When D022 Ni3V (I4/mmm, No. 139) (at 300 K) is calculated with DFT-r2SCAN, the third- to second-order force ratio F3/F2 in percent at classical thermal displacements is 14, the % of heat-carrying phonon scattering from 4ph processes is 14 and the tunnelling contribution as a percentage of thermal conductivity is 1.

When NdRbTe2 (R-3m, No. 166) (at 300 K) is calculated with r2SCAN+rVV10, the third- to second-order force ratio F3/F2 in percent at classical thermal displacements is 23, the % of heat-carrying phonon scattering from 4ph processes is 12 and the tunnelling contribution as a percentage of thermal conductivity is 3.

When BaSn2S3 (P21/m) (at 300 K) is calculated with r2SCAN+rVV10, the third- to second-order force ratio F3/F2 in percent at classical thermal displacements is 22, the % of heat-carrying phonon scattering from 4ph processes is 11 and the tunnelling contribution as a percentage of thermal conductivity is 23.

We ran r2SCAN+rVV10 on GeS3SeZr (Cmc21, No. 36) (at 300 K) and found that its third- to second-order force ratio F3/F2 in percent at classical thermal displacements is 16, its % of heat-carrying phonon scattering from 4ph processes is 6 and its tunnelling contribution as a percentage of thermal conductivity is 1.

We ran DFT-r2SCAN on La3O7Sb (Cmcm, No. 63) (at 300 K) and found that its third- to second-order force ratio F3/F2 in percent at classical thermal displacements is 14, its % of heat-carrying phonon scattering from 4ph processes is 17 and its tunnelling contribution as a percentage of thermal conductivity is 17.

When La2PN (P2/c) (at 600 K) is calculated with DFT-r2SCAN, the third- to second-order force ratio F3/F2 in percent at classical thermal displacements is 22, the % of heat-carrying phonon scattering from 4ph processes is 6 and the tunnelling contribution as a percentage of thermal conductivity is 16.

When double perovskite strontium copper tellurate (at 300 K) is calculated with DFT-r2SCAN, the third- to second-order force ratio F3/F2 in percent at classical thermal displacements is 16, the % of heat-carrying phonon scattering from 4ph processes is 14 and the tunnelling contribution as a percentage of thermal conductivity is 14.

We ran r2SCAN+rVV10 on defect chalcopyrite mercury gallium selenide (at 300 K) and found that its third- to second-order force ratio F3/F2 in percent at classical thermal displacements is 20, its % of heat-carrying phonon scattering from 4ph processes is 15 and its tunnelling contribution as a percentage of thermal conductivity is 3.

We ran DFT-r2SCAN on Ti7TaC8 (Fm-3m) (at 300 K) and found that its third- to second-order force ratio F3/F2 in percent at classical thermal displacements is 9 and its % of heat-carrying phonon scattering from 4ph processes is 2.

When SrIn2S4 (Cccm) (at 600 K) is calculated with r2SCAN+rVV10, the third- to second-order force ratio F3/F2 in percent at classical thermal displacements is 26, the % of heat-carrying phonon scattering from 4ph processes is 14 and the tunnelling contribution as a percentage of thermal conductivity is 12.

When BiGaNi2Zr2 (I-42d, No. 122) (at 600 K) is calculated with DFT-r2SCAN, the third- to second-order force ratio F3/F2 in percent at classical thermal displacements is 18, the % of heat-carrying phonon scattering from 4ph processes is 6 and the tunnelling contribution as a percentage of thermal conductivity is 6.

We ran r2SCAN+U on BiFe2O6Y (R3, No. 146) (at 300 K) and found that its third- to second-order force ratio F3/F2 in percent at classical thermal displacements is 15, its % of heat-carrying phonon scattering from 4ph processes is 7 and its tunnelling contribution as a percentage of thermal conductivity is 14.

We ran r2SCAN+rVV10 on HfGeTe4 (Cmc21) (at 600 K) and found that its third- to second-order force ratio F3/F2 in percent at classical thermal displacements is 26, its % of heat-carrying phonon scattering from 4ph processes is 8 and its tunnelling contribution as a percentage of thermal conductivity is 5.

When Na2Mg(SeO4)2·2H2O (P-1, No. 2) (at 300 K) is calculated with DFT-r2SCAN, the third- to second-order force ratio F3/F2 in percent at classical thermal displacements is 19 and the % of heat-carrying phonon scattering from 4ph processes is 23.

When BiCa2H (P4/nmm, No. 129) (at 300 K) is calculated with DFT-r2SCAN, the third- to second-order force ratio F3/F2 in percent at classical thermal displacements is 19, the % of heat-carrying phonon scattering from 4ph processes is 7 and the tunnelling contribution as a percentage of thermal conductivity is 4.

When Gd2I2Sn (P-3m1, No. 164) (at 300 K) is calculated with r2SCAN+rVV10, the third- to second-order force ratio F3/F2 in percent at classical thermal displacements is 21, the % of heat-carrying phonon scattering from 4ph processes is 11 and the tunnelling contribution as a percentage of thermal conductivity is 1.